DFT results

At the revTPSS level, Ir2Zn11 in I-43m shows a cell volume V (Z = 4) of 716.6 Å³.
At the MACE-MPA-0 (machine-learned potential) level, monoclinic TiV₂TaO₈ in Pm shows a unit cell volume (Z = 1) of 133.3 Å³.
According to r2SCAN meta-GGA, tetragonal CsPd₄Se₂Cl₄ in I4̄m2 has a cell volume (22 atoms) of 689.3 Å³.
According to r2SCAN meta-GGA, In2LuAlS6 in R3 has a unit-cell volume (hexagonal axes) of 638.8 Å³ and a number of atoms in the cell of 30.
At the r2SCAN meta-GGA level, hexagonal NaBrF₂ in P6₃/mmc shows a volume of the unit cell of 144.6 Å³ and a number of atoms in the cell of 8.
According to DFT (PBE), rhombohedral InGaN₂ in R3̄m has a cell volume V (hexagonal axes) of 273.7 Å³ and a number of formula units Z of 6.
According to DFT (PBEsol), orthorhombic ScRh₄In₃ in Pmmm has a unit-cell volume of 129.5 Å³ and a number of atoms in the cell of 8.
At the r²SCAN+rVV10 level, La2SbTe in R-3m shows a volume of the conventional unit cell (hexagonal axes) of 411.7 Å³ and a number of formula units Z of 3.